Task: estimate the PBE result for LiPbF3 [R3c].
Answer: unit cell volume (hexagonal axes, Z = 6) 402.3 Å³

Task: estimate the PET-OMAD-S (machine-learned potential) result for antiperovskite trisodium oxybromide.
Answer: unit cell volume (5 atoms) 94.41 Å³